Calculations on CsPr3Ru6Ir2Si6As2 in P-4m2 with DFT-r2SCAN yield a bulk modulus of 92 GPa. With DFT-r2SCAN, we obtain for YSc4Hf in Amm2 a bulk modulus of 58 GPa. With DFT-r2SCAN, we obtain for CuPtGaO4 in Imma, No. 74 a bulk modulus of 173 GPa. Calculations on C14 TiZn2 in P63/mmc with DFT-PBEsol yield a bulk modulus of 122 GPa. Calculations on NbWB2 in Pmc2_1, No. 26 with DFT-r2SCAN yield a bulk modulus of 314 GPa. Calculations on Sc6Zn5Ga in Cmmm, No. 65 with DFT-r2SCAN yield a bulk modulus of 83 GPa. Calculations on La8ZnBi5 in I-4, No. 82 with r²SCAN+rVV10 yield a bulk modulus of 46 GPa. Calculations on γ-cuprous bromide in F-43m, No. 216 with DFT-PBE yield a bulk modulus of 43 GPa. When it is measured, the bulk modulus is 39 GPa (zincblende). With DFT-r2SCAN, we obtain for Na2RuO3 in C2/c, No. 15 a bulk modulus of 107 GPa. With DFT-r2SCAN, we obtain for Ba3Ag4Au2 in C2/m, No. 12 a bulk modulus of 42 GPa. With DFT-PBEsol, we obtain for Sc6PdSi2 in P-62m, No. 189 a bulk modulus of 87 GPa. Calculations on Co4Mn3Fe in Im-3m, No. 229 with MEAM (force field) yield a bulk modulus of 188 GPa. Calculations on InAlPSb in P3m1, No. 156 with DFT-r2SCAN yield a bulk modulus of 61 GPa. Calculations on Sr5AsP7 in Cm, No. 8 with DFT-PBEsol yield a bulk modulus of 49 GPa. With DFT-r2SCAN, we obtain for Fe7Ni2 in P-3m1, No. 164 a bulk modulus of 186 GPa. Calculations on Sc5Se6 in C2/m, No. 12 with DFT-r2SCAN yield a bulk modulus of 72 GPa. With DFT-r2SCAN, we obtain for ZrFeAs2 in P4/nmm, No. 129 a bulk modulus of 125 GPa. Calculations on MnNiAs in P-62m, No. 189 with DFT-r2SCAN yield a bulk modulus of 118 GPa. Calculations on C8H4N8Tl2 in C2/c, No. 15 with r²SCAN+rVV10 yield a bulk modulus of 21 GPa. With PET-OMAD-S (machine-learned potential), we obtain for AgCuAl in Imma a bulk modulus of 111 GPa. With SCAN, we obtain for rock-salt barium monoxide in Fm-3m, No. 225 a bulk modulus of 77 GPa. In the lab, it shows a bulk modulus of 74.06 GPa (298 K, isothermal). With DFT-PBEsol, we obtain for Mg2Pd3In in R-3m, No. 166 a bulk modulus of 111 GPa. Calculations on MgZn2-type ThMn2 with DFT-r2SCAN yield a bulk modulus of 61 GPa. Calculations on La3MgIr in P-1 with DFT-r2SCAN yield a bulk modulus of 26 GPa.